lithium iron fluoride (Li6FeF8) (space group Immm) was studied in r²SCAN+U, where its energy above the convex hull equals 66 meV/atom and its calculated density equals 3.00 g cm⁻³.

C15H15N3O3S (space group P-1) was studied in r²SCAN+rVV10, where its energy above the convex hull equals 220 meV/atom, its atomization energy per atom equals 4.95 eV atom⁻¹ and its calculated density equals 1.48 g cm⁻³.

Within r²SCAN+U, Sr2CrMoO6 (space group P21/c) is found to have an energy above the convex hull of 0.0 meV/atom and a calculated density of 5.77 g cm⁻³.

KSr(BH4)3 (space group Pna2_1) was studied in r2SCAN, where its energy above the convex hull equals 0.0 meV/atom, its atomization energy per atom equals 3.34 eV atom⁻¹ and its calculated density equals 1.54 g cm⁻³.

Within r²SCAN+rVV10, cobalt scandium bromide (CoSc7Br12) (space group R-3) is found to have an energy above the convex hull of 0.0 meV/atom, an atomization energy per atom of 4.30 eV atom⁻¹ and a calculated density of 4.23 g cm⁻³.

Within r2SCAN, La4O4SeS2 (space group Amm2) is found to have an energy above the convex hull of 2 meV/atom, an atomization energy per atom of 6.37 eV atom⁻¹ and a calculated density of 5.60 g cm⁻³.

Within r²SCAN+U, Sr2ZnNi2(PO4)4 (space group P1) is found to have an energy above the convex hull of 92 meV/atom and a calculated density of 4.06 g cm⁻³.

Mg3Zr2TiN6 (space group C2/m) was studied in r2SCAN, where its energy above the convex hull equals 31 meV/atom, its atomization energy per atom equals 5.72 eV atom⁻¹ and its calculated density equals 4.90 g cm⁻³.

Within r²SCAN+U, potassium cadmium neptunium chloride (KCdNpCl6) (space group P-31c) is found to have an energy above the convex hull of 49 meV/atom and a calculated density of 3.48 g cm⁻³.

Within r²SCAN+U, Y2CoPdO6 (space group P21/c) is found to have an energy above the convex hull of 21 meV/atom and a calculated density of 6.39 g cm⁻³.

SrMnO2I (space group Cmcm) was studied in r²SCAN+U, where its energy above the convex hull equals 0.0 meV/atom, its calculated density equals 4.64 g cm⁻³ and its ΔEf with SOC equals -2.308 eV atom⁻¹.

Cu2CdGeSeS3 (space group Cm) was studied in r2SCAN, where its energy above the convex hull equals 14 meV/atom, its atomization energy per atom equals 3.51 eV atom⁻¹ and its calculated density equals 4.92 g cm⁻³.

Within r²SCAN+rVV10, thallium lanthanum actinium sulfide (Tl3La2AcS6) (space group C2/m) is found to have an energy above the convex hull of 22 meV/atom, an atomization energy per atom of 4.88 eV atom⁻¹, a calculated density of 6.15 g cm⁻³ and a ΔEf with SOC of -1.690 eV atom⁻¹.

RaPbTeO6 (space group P312) was studied in r2SCAN, where its energy above the convex hull equals 0.0 meV/atom, its atomization energy per atom equals 4.24 eV atom⁻¹, its calculated density equals 7.00 g cm⁻³ and its ΔEf with SOC equals -1.583 eV atom⁻¹.

lanthanum manganese oxide (La2MnO6) (space group C2/c) was studied in r²SCAN+U, where its energy above the convex hull equals 87 meV/atom and its calculated density equals 5.57 g cm⁻³.

Within r²SCAN+rVV10, Na2CdBr2Cl2 (space group Cmmm) is found to have an energy above the convex hull of 10 meV/atom, an atomization energy per atom of 2.98 eV atom⁻¹ and a calculated density of 3.59 g cm⁻³.